crystal, symmetry, measured, functional, result
C11H10ClNO3, P21, -, r2SCAN+rVV10 shifted to the HSE06 gap, RI at 589 nm (along b) 1.61; n(589 nm) at 28° from the a axis 1.81; RI at 589 nm (15° from the c axis) 2.27
CuLiK2H4, No. 70, -, r2SCAN shifted to the HSE06 gap, refractive index n along [100] at λ = 589 nm 1.96; RI at 589 nm (along b) 1.84; n_c(589 nm) 1.82
MnCdLi2F6, No. 146, -, r2SCAN+U shifted to the HSE06 gap, real part of the refractive index at 589 nm with the electric field perpendicular to c 1.51; n_c(589 nm) 1.50
CuLaSrTe3, No. 62, -, r2SCAN+rVV10 shifted to the HSE06 gap, refractive index n along [100] at λ = 589 nm 3.32; RI at 589 nm (along b) 3.26; n_c(589 nm) 3.27
Ga2MgTe4, No. 82, -, r2SCAN shifted to the HSE06 gap+SOC, real part of the refractive index at 589 nm with the electric field perpendicular to c 3.26; n_c(589 nm) 3.32
KVO5P, No. 19, -, r2SCAN+U shifted to the HSE06 gap, refractive index n along [100] at λ = 589 nm 1.59; RI at 589 nm (along b) 1.69; n_c(589 nm) 1.75
Lu2BaF8, No. 12, -, r2SCAN shifted to the HSE06 gap, RI at 589 nm (40° from the c axis) 1.56; n(589 nm) at 31° from the a axis 1.57; RI at 589 nm (along b) 1.58
SnTiGaCl6, No. 5, -, r2SCAN+U+rVV10 shifted to the HSE06 gap, RI at 589 nm (17° from the c axis) 2.07; RI at 589 nm (along b) 2.09; n(589 nm) at 15° from the a axis 2.29
C21H14O5, P-1, -, r2SCAN+rVV10 shifted to the HSE06 gap, n(589 nm) at 33° from the a axis 1.58; RI at 589 nm (32° from the c axis) 2.04; index of refraction at 589 nm along a principal axis tilted 54° from b 2.29
epsilon-Fe2O3, -, "Fe2O3 (hematite, R-3c): refractive index = 3.22 (at 589 nm, in the basal plane), refractive index = 2.94 (at 589 nm, along c)", r2SCAN+U shifted to the HSE06 gap, refractive index n along [100] at λ = 589 nm 2.42; RI at 589 nm (along b) 2.39; n_c(589 nm) 2.38
ordered Sr0.5Ca0.5UO4, No. 166, -, r2SCAN shifted to the HSE06 gap, real part of the refractive index at 589 nm with the electric field perpendicular to c 2.39; n_c(589 nm) 2.30
β-Zr2O9P2, -, -, r2SCAN shifted to the HSE06 gap, refractive index n along [100] at λ = 589 nm 1.71; RI at 589 nm (along b) 1.85; n_c(589 nm) 1.80
Sm3NiAlS7, P63, -, r2SCAN shifted to the HSE06 gap, real part of the refractive index at 589 nm with the electric field perpendicular to c 2.56; n_c(589 nm) 2.61
TaSc2LiN4, No. 42, -, r2SCAN shifted to the HSE06 gap, refractive index n along [100] at λ = 589 nm 3.21; RI at 589 nm (along b) 2.99; n_c(589 nm) 3.10
FeMgCuLaO6, No. 7, -, r2SCAN+U shifted to the HSE06 gap, "RI (λ = 589 nm, ⊥ ab plane) 2.50; RI at 589 nm (along b) 3.87; refractive index n along [100] at λ = 589 nm 3.75"
C10H24AlNO, No. 2, -, r2SCAN+rVV10 shifted to the HSE06 gap, "refractive index (589 nm, nearly ⊥ ab plane) 1.61; n(589 nm) at 35° from the a axis 1.62; index of refraction at 589 nm along a principal axis tilted 7° from b 1.63"